{"compound": "Co1 Cu1 Na1 O2", "space_group": "Pnma, orthorhombic", "method": "PBE+U", "unit cell volume (20 atoms) [Å³]": 254.6}
{"compound": "barium ditelluride", "space_group": "I4/mcm, tetragonal", "method": "optB88-vdW", "unit cell volume [Å³]": 467.3, "number of formula units Z": 4}
{"compound": "As1 Pd1 Sr1", "space_group": "P6_3/mmc, hexagonal", "method": "r²SCAN", "unit cell volume [Å³]": 142.4, "number of formula units Z": 2}
{"compound": "O6 Pd1 Pt2 Sr1", "space_group": "Cmmm, orthorhombic", "method": "SCAN+rVV10", "unit cell volume (Z = 2) [Å³]": 243.5, "volume per atom [Å³]": 12.17}
{"compound": "Ac1 As2 K1 Li2", "space_group": "C2/m, monoclinic", "method": "r²SCAN", "unit cell volume (Z = 2) [Å³]": 311.6}
{"compound": "boron monoarsenide", "space_group": "P4_2/mnm, tetragonal", "method": "r²SCAN", "unit cell volume (Z = 4) [Å³]": 115.6, "volume per atom [Å³]": 14.45}
{"compound": "Ag2Zn7Al2", "space_group": "C2/m", "method": "r²SCAN", "unit cell volume [Å³]": 346.3, "number of atoms in the cell": 22}
{"compound": "Cd2 P3 Sb1 Si2", "space_group": "C2, monoclinic", "method": "r²SCAN", "unit cell volume [Å³]": 372.0, "number of formula units Z": 2}
{"compound": "Hf1 S3 Se3 Zr2", "space_group": "P3m1, trigonal", "method": "rVV10", "unit cell volume [Å³]": 219.9, "number of atoms in the cell": 9}
{"compound": "Cd1 Mg1 S2", "space_group": "Cm, monoclinic", "method": "PET-OMat-S (machine-learned potential)", "unit cell volume [Å³]": 787.0, "number of formula units Z": 8, "volume per atom [Å³]": 24.59}
{"compound": "Ge1 Ni1 Pd1 Si1", "space_group": "Pmn2_1, orthorhombic", "method": "PBE", "unit cell volume [Å³]": 115.7, "number of atoms in the cell": 8}
{"compound": "Co1 Nb1 Pd4", "space_group": "Amm2, orthorhombic", "method": "r²SCAN", "unit cell volume [Å³]": 176.9, "number of formula units Z": 2}
{"compound": "H1 Na2 P1 Zn1", "space_group": "P2_1/m, monoclinic", "method": "HSE06", "unit cell volume (Z = 2) [Å³]": 171.9, "volume per atom [Å³]": 17.19}
{"compound": "strontium silicofluoride", "space_group": "R-3, rhombohedral", "method": "r²SCAN", "unit cell volume (hexagonal axes) [Å³]": 329.5, "number of atoms in the cell": 24}
{"compound": "Al2 O6 Pb1 Sr1", "space_group": "R32, rhombohedral", "method": "PBEsol", "unit cell volume (hexagonal axes) [Å³]": 319.5, "number of formula units Z": 3}
{"compound": "BaNi2Si2N", "space_group": "I4/mmm", "method": "PBEsol", "unit cell volume (12 atoms) [Å³]": 182.3}